Simulation summary

beta-B2O3 (Cmc21), holes / r2SCAN with spin–orbit coupling / maximum PF/τ at 300 K 26 ×10¹⁰ W/(m K² s) / maximum PF/τ at 600 K 48 ×10¹⁰ W/(m K² s) / maximum PF/τ at 900 K 55 ×10¹⁰ W/(m K² s)
SrMnZnSb (P4/nmm) / AM05 (remark: not the ground state) / average DOS within approximately ±0.2 eV of the Fermi level 0.589 states/eV per atom / spin polarization near the Fermi level -26.93 % / largest atomic spin magnetic moment 2.208 μ_B
strontium yttrium silver telluride SrYAgTe<sub>3</sub> (P2<sub>1</sub>/m, monoclinic) / r2SCAN+rVV10 (remark: without LO-TO splitting) / maximum zone-center phonon frequency (no LO-TO splitting) 180 cm-1
double perovskite LiSm<sub>2</sub>OsO<sub>6</sub> / DFT (r2SCAN) / K<sub>0</sub> 132 GPa